Calculated properties

Q: What does r2SCAN+rVV10 give for rhombohedral Bi2SnTe4 (No. 166)?
A: The monolayer electron affinity χ is 4.27 eV, the layer thickness between outermost atomic planes is 11.23 angstrom, the strain ε of the layer when freed from the bulk is -0.4 %, the interlayer d-spacing of the bulk is 14.13 angstrom and the shortest interlayer contact distance d_min is 3.89 angstrom.

Task: estimate the r2SCAN+rVV10 result for trigonal Br2GeTbY (No. 156).
Answer: effective mass of holes in the a–b plane 0.74 m0 and hole effective mass along [001] 17 m0